Simulation summary

r2SCAN predicts that LiAgTiF6 (space group P-31c, trigonal) has an energy above the convex hull of 9 meV atom⁻¹, a cohesive energy of 4.65 eV/atom and a ρ of 3.88 g/cm^3. r²SCAN+U gives Ni2Sc2O7 (space group Fd-3m, cubic) a 11 component of the elastic stiffness tensor in Voigt notation of 419 GPa, a 12 component of the elastic stiffness tensor in Voigt notation of 139 GPa and a 44 component of the elastic stiffness tensor in Voigt notation of 138 GPa. HSE06 gives MnFe3Sb2(PO4)6 (space group P1, triclinic) a calculated smallest direct gap of 3.46 eV and a calculated band gap including spin-orbit coupling of 3.42 eV. r²SCAN+U gives BiWO4 (space group P21/c) an atomic volume of 14 Å³/atom. r²SCAN+rVV10 shifted to the HSE06 gap predicts that BaSrMgSb2 (space group Cmc21, orthorhombic) has an a-axis refractive index at 589 nm of 4.05, a nb(589 nm) of 3.88 and a real part of the refractive index for E ∥ c at 589 nm of 3.64. HSEsol gives the (100) surface of YAuCuSi2 (space group I-4m2) (6.1 Å film) a WF of 4.3 eV. r2SCAN predicts that the (100) surface of Ba2Ag3AlSn4 (space group P-4m2) (ending in BaAgAlSn2 over BaAg2Sn2 and, on the other side, ending in BaAg2Sn2 over BaAgAlSn2) has an avg. surface energy γs of 0.68 J/m2 and an average isotropic surface stress (positive = tensile) of 1.5 N/m. MACE-MPA-0 (machine-learned potential) predicts that CoNi6Ga (space group P4/mmm, tetragonal) has a heat of formation of -0.1 eV/atom. r2SCAN predicts that NbMoIr6 (space group P-6m2, hexagonal) has a heat of formation of -0.5 eV/atom. r²SCAN+D3(BJ) predicts that a 2D slab of TaTe5 (space group Cmcm, orthorhombic) (number of layers: 2) has a cleavage energy of 0.3 J/m2. r2SCAN predicts that Zr5Fe4Ir (space group P4/mmm, tetragonal) has a Zr 4d partial density of states at the Fermi level per eV per Zr atom of 0.43, an Ir 5d partial density of states at the Fermi level per eV per Ir atom of 0.49 and a Fe 3d partial density of states at the Fermi level per eV per Fe atom of 0.86. r2SCAN predicts that La2MnRh4As3 (space group P-4m2, tetragonal) has a shortest Rh–As bond length of 2.44 Å, a shortest Mn–Rh bond length of 2.49 Å and a shortest La–As bond length of 3.22 Å.